Simulation summary

r²SCAN gives Zr2Ga (I4/mcm) an E_above_hull of 0.0 meV atom⁻¹, a crystal binding energy relative to isolated atoms of 5.27 eV/atom, a N(E$_{F}$) of 0.85 per eV per atom, a bare electronic specific heat coefficient γ of 6.03 mJ/(mol K²) and a density of 6.86 g cm⁻³.
r²SCAN gives ZrBe$_{13}$ (Fm$\bar{3}$c) an E_above_hull of 0.0 meV atom⁻¹, a crystal binding energy relative to isolated atoms of 4.15 eV/atom, a N(E$_{F}$) of 0.19 per eV per atom, a bare electronic specific heat coefficient γ of 6.2 mJ/(mol K²) and a density of 2.77 g cm⁻³. As measured, it has a density of 2.7 g/cm³ (ceramic, 298 K).
r²SCAN predicts that Hf$_{3}$Au$_{2}$Al$_{4}$ (C2/m) has an E_above_hull of 55 meV atom⁻¹, a crystal binding energy relative to isolated atoms of 5.03 eV/atom, a N(E$_{F}$) of 0.40 per eV per atom, a bare electronic specific heat coefficient γ of 8.55 mJ/(mol K²), a density of 10.77 g cm⁻³ and a formation energy with SOC of -0.568 eV/atom.
r²SCAN predicts that ScMg$_{4}$Au$_{5}$ (P4/mmm) has an E_above_hull of 11 meV atom⁻¹, a crystal binding energy relative to isolated atoms of 3.47 eV/atom, a N(E$_{F}$) of 0.35 per eV per atom, a bare electronic specific heat coefficient γ of 8.2 mJ/(mol K²), a density of 10.45 g cm⁻³ and a formation energy with SOC of -0.679 eV/atom.
r²SCAN predicts that ScMg2Pd3 (Cmmm) has an E_above_hull of 0.0 meV atom⁻¹, a crystal binding energy relative to isolated atoms of 4.09 eV/atom, a N(E$_{F}$) of 0.43 per eV per atom, a bare electronic specific heat coefficient γ of 6.06 mJ/(mol K²) and a density of 6.93 g cm⁻³.
r²SCAN predicts that CaYNiS$_{3}$ (Cmcm) has an E_above_hull of 83 meV atom⁻¹, a crystal binding energy relative to isolated atoms of 5.12 eV/atom, a N(E$_{F}$) of 0.33 per eV per atom, a bare electronic specific heat coefficient γ of 4.68 mJ/(mol K²) and a density of 3.85 g cm⁻³.
r²SCAN gives TiCuSn$_{2}$ (P4/nmm) an E_above_hull of 73 meV atom⁻¹, a crystal binding energy relative to isolated atoms of 3.89 eV/atom, a N(E$_{F}$) of 0.66 per eV per atom, a bare electronic specific heat coefficient γ of 6.24 mJ/(mol K²), a density of 7.77 g cm⁻³ and a formation energy with SOC of -0.116 eV/atom.
r²SCAN gives Pt$_{2}$Au$_{3}$Zn$_{4}$ (C2/m) an E_above_hull of 40 meV atom⁻¹, a crystal binding energy relative to isolated atoms of 3.41 eV/atom, a N(E$_{F}$) of 0.22 per eV per atom, a bare electronic specific heat coefficient γ of 4.59 mJ/(mol K²), a density of 15.08 g cm⁻³ and a formation energy with SOC of -0.344 eV/atom.
r²SCAN gives BaTl$_{4}$ (C2/m) an E_above_hull of 3 meV atom⁻¹, a crystal binding energy relative to isolated atoms of 2.39 eV/atom, a N(E$_{F}$) of 0.40 per eV per atom, a bare electronic specific heat coefficient γ of 4.75 mJ/(mol K²), a density of 9.81 g cm⁻³ and a formation energy with SOC of -0.360 eV/atom.
r²SCAN gives Nb$_{2}$VMo$_{8}$ (P1) an E_above_hull of 32 meV atom⁻¹, a crystal binding energy relative to isolated atoms of 5.76 eV/atom, a N(E$_{F}$) of 0.50 per eV per atom, a bare electronic specific heat coefficient γ of 13.0 mJ/(mol K²) and a density of 9.60 g cm⁻³.
r²SCAN gives Ni$_{3}$Ru$_{2}$Ir$_{4}$ (C2/m) an E_above_hull of 57 meV atom⁻¹, a crystal binding energy relative to isolated atoms of 6.09 eV/atom, a N(E$_{F}$) of 1.06 per eV per atom, a bare electronic specific heat coefficient γ of 22.50 mJ/(mol K²), a density of 16.41 g cm⁻³ and a formation energy with SOC of 0.014 eV/atom.
r²SCAN gives Y$_{3}$Au$_{4}$Zn$_{7}$ (C2/m) an E_above_hull of 0.0 meV atom⁻¹, a crystal binding energy relative to isolated atoms of 3.17 eV/atom, a N(E$_{F}$) of 0.43 per eV per atom, a bare electronic specific heat coefficient γ of 14.0 mJ/(mol K²), a density of 9.73 g cm⁻³ and a formation energy with SOC of -0.598 eV/atom.
r2SCAN+U predicts that Mn$_{2}$AsO$_{6}$ (P4$_{2}$/mnm) has an E_above_hull of 26 meV atom⁻¹, a N(E$_{F}$) of 0.15 per eV per atom, a bare electronic specific heat coefficient γ of 3.24 mJ/(mol K²) and a density of 5.37 g cm⁻³.
r²SCAN predicts that Y$_{5}$Ru$_{2}$Bi (I4/mcm) has an E_above_hull of 23 meV atom⁻¹, a crystal binding energy relative to isolated atoms of 4.95 eV/atom, a N(E$_{F}$) of 0.87 per eV per atom, a bare electronic specific heat coefficient γ of 16.40 mJ/(mol K²), a density of 6.88 g cm⁻³ and a formation energy with SOC of -0.502 eV/atom.
r²SCAN gives Ni$_{2}$Be$_{4}$Si (P6$_{3}$mc) an E_above_hull of 3 meV atom⁻¹, a crystal binding energy relative to isolated atoms of 4.52 eV/atom, a N(E$_{F}$) of 0.10 per eV per atom, a bare electronic specific heat coefficient γ of 1.54 mJ/(mol K²) and a density of 4.90 g cm⁻³.
r²SCAN predicts that Ba$_{3}$CaMg$_{4}$ (P4/mmm) has an E_above_hull of 33 meV atom⁻¹, a crystal binding energy relative to isolated atoms of 1.93 eV/atom, a N(E$_{F}$) of 0.79 per eV per atom, a bare electronic specific heat coefficient γ of 14.88 mJ/(mol K²) and a density of 2.91 g cm⁻³.
r²SCAN predicts that Hf$_{2}$Fe$_{2}$Al (Immm) has an E_above_hull of 148 meV atom⁻¹, a crystal binding energy relative to isolated atoms of 5.33 eV/atom, a N(E$_{F}$) of 0.53 per eV per atom, a bare electronic specific heat coefficient γ of 6.30 mJ/(mol K²), a density of 10.14 g cm⁻³ and a formation energy with SOC of -0.205 eV/atom.
r²SCAN predicts that Ti$_{2}$VZnN (P4/mmm) has an E_above_hull of 40 meV atom⁻¹, a crystal binding energy relative to isolated atoms of 4.96 eV/atom, a N(E$_{F}$) of 0.28 per eV per atom, a bare electronic specific heat coefficient γ of 3.25 mJ/(mol K²) and a density of 5.68 g cm⁻³.
r²SCAN predicts that ScTi$_{2}$Pd$_{9}$ (P4/mmm) has an E_above_hull of 0.0 meV atom⁻¹, a crystal binding energy relative to isolated atoms of 4.93 eV/atom, a N(E$_{F}$) of 0.16 per eV per atom, a bare electronic specific heat coefficient γ of 4.6 mJ/(mol K²) and a density of 10.1 g cm⁻³.
r²SCAN gives Mg$_{3}$ZnSn$_{2}$ (Ibam) an E_above_hull of 102 meV atom⁻¹, a crystal binding energy relative to isolated atoms of 2.29 eV/atom, a N(E$_{F}$) of 0.28 per eV per atom, a bare electronic specific heat coefficient γ of 3.96 mJ/(mol K²), a density of 4.58 g cm⁻³ and a formation energy with SOC of -0.103 eV/atom.
r²SCAN gives Y2Ni2Ga7Ge (I4mm) an E_above_hull of 16 meV atom⁻¹, a crystal binding energy relative to isolated atoms of 3.99 eV/atom, a N(E$_{F}$) of 0.31 per eV per atom, a bare electronic specific heat coefficient γ of 8.8 mJ/(mol K²) and a density of 6.85 g cm⁻³.
r²SCAN predicts that CaY$_{2}$In (P4/mmm) has an E_above_hull of 90 meV atom⁻¹, a crystal binding energy relative to isolated atoms of 3.47 eV/atom, a N(E$_{F}$) of 0.58 per eV per atom, a bare electronic specific heat coefficient γ of 5.44 mJ/(mol K²) and a density of 4.65 g cm⁻³.
r²SCAN gives CaZrNi$_{2}$As$_{2}$ (P6$_{3}$/mmc) an E_above_hull of 0.0 meV atom⁻¹, a crystal binding energy relative to isolated atoms of 4.77 eV/atom, a N(E$_{F}$) of 0.36 per eV per atom, a bare electronic specific heat coefficient γ of 5.04 mJ/(mol K²) and a density of 6.29 g cm⁻³.
r2SCAN+rVV10 gives Ca$_{12}$Bi$_{4}$N$_{3}$S (Im$\bar{3}$m) an E_above_hull of 36 meV atom⁻¹, a crystal binding energy relative to isolated atoms of 4.01 eV/atom, a N(E$_{F}$) of 0.15 per eV per atom, a bare electronic specific heat coefficient γ of 7.2 mJ/(mol K²), a density of 4.70 g cm⁻³ and a formation energy with SOC of -1.276 eV/atom.
r²SCAN predicts that Ta$_{7}$Ru$_{6}$B$_{8}$ (P6/m) has an E_above_hull of 0.0 meV atom⁻¹, a crystal binding energy relative to isolated atoms of 7.52 eV/atom, a N(E$_{F}$) of 0.43 per eV per atom, a bare electronic specific heat coefficient γ of 21.2 mJ/(mol K²), a density of 13.34 g cm⁻³ and a formation energy with SOC of -0.708 eV/atom.
r²SCAN predicts that SrCaSn (P6$_{3}$/mmc) has an E_above_hull of 66 meV atom⁻¹, a crystal binding energy relative to isolated atoms of 3.12 eV/atom, a N(E$_{F}$) of 0.08 per eV per atom, a bare electronic specific heat coefficient γ of 0.60 mJ/(mol K²), a density of 4.09 g cm⁻³ and a formation energy with SOC of -0.743 eV/atom.
r²SCAN predicts that TiNi$_{2}$Al$_{5}$ (I4/mmm) has an E_above_hull of 4 meV atom⁻¹, a crystal binding energy relative to isolated atoms of 4.57 eV/atom, a N(E$_{F}$) of 0.29 per eV per atom, a bare electronic specific heat coefficient γ of 5.44 mJ/(mol K²) and a density of 4.56 g cm⁻³.
r2SCAN+rVV10 predicts that SbSe$_{2}$ (R$\bar{3}$m) has an E_above_hull of 62 meV atom⁻¹, a crystal binding energy relative to isolated atoms of 2.91 eV/atom, a N(E$_{F}$) of 0.63 per eV per atom, a bare electronic specific heat coefficient γ of 4.47 mJ/(mol K²), a density of 5.80 g cm⁻³ and a formation energy with SOC of -0.173 eV/atom.
r²SCAN gives Pd$_{6}$PtBi (P4/mmm) an E_above_hull of 21 meV atom⁻¹, a crystal binding energy relative to isolated atoms of 4.21 eV/atom, a N(E$_{F}$) of 0.94 per eV per atom, a bare electronic specific heat coefficient γ of 17.76 mJ/(mol K²), a density of 13.51 g cm⁻³ and a formation energy with SOC of -0.106 eV/atom.
r²SCAN predicts that NbV$_{2}$Ge$_{6}$ (C222) has an E_above_hull of 77 meV atom⁻¹, a crystal binding energy relative to isolated atoms of 4.52 eV/atom, a N(E$_{F}$) of 0.37 per eV per atom, a bare electronic specific heat coefficient γ of 7.83 mJ/(mol K²) and a density of 7.71 g cm⁻³.
r²SCAN gives PtTi6N4 (Cmcm) an E_above_hull of 23 meV atom⁻¹, a crystal binding energy relative to isolated atoms of 6.47 eV/atom, a N(E$_{F}$) of 0.45 per eV per atom, a bare electronic specific heat coefficient γ of 11.8 mJ/(mol K²), a density of 7.13 g cm⁻³ and a formation energy with SOC of -1.659 eV/atom.
r²SCAN gives Y3Pd8Cu (R3m) an E_above_hull of 162 meV atom⁻¹, a crystal binding energy relative to isolated atoms of 4.76 eV/atom, a N(E$_{F}$) of 0.49 per eV per atom, a bare electronic specific heat coefficient γ of 13.8 mJ/(mol K²) and a density of 9.09 g cm⁻³.